Computed values

| Compound | Method | Conventional cell volume [Å³] | Number of atoms in the cell |
|---|---|---|---|
| wurtzite GaAs | DFT-PBEsol | 92.74 | 4 |